Crystal; Space group; Case; Method; Remark; Result
wolframite-type ScTaO4; P2/c; interstitial Ta; HSE06 hybrid DFT; further charges may be stable; "(5+/3+) CTL above the VBM 3.31 eV; (5+/3+) CTL below the CBM 2.51 eV; (3+/2+) CTL above the VBM 3.89 eV; (3+/2+) CTL below the CBM 1.94 eV; (2+/+) CTL above the VBM 4.01 eV; (2+/+) CTL below the CBM 1.81 eV"
AlGeP; No. 156; phosphorus vacancy, site 1c at 2/3 1/3 0.41; r2SCAN with HSE06 band edges; -; "(+/0) CTL above the VBM 0.53 eV; (+/0) CTL below the CBM 0.76 eV; (0/−) CTL above the VBM 0.70 eV; (0/−) CTL below the CBM 0.59 eV"
wurtzite-derived CdGeN2; -; germanium self-interstitial; HSE06 hybrid DFT; further charges may be stable; "(2+/+) CTL above the VBM 2.20 eV; (2+/+) CTL below the CBM 0.07 eV"
La4Zr3O12; No. 1; nitrogen-on-oxygen substitution, site 1a at 0.66 0.49 0.18; r2SCAN with HSE06 band edges; -; "(3+/2+) CTL above the VBM 1.20 eV; (3+/2+) CTL below the CBM 4.28 eV"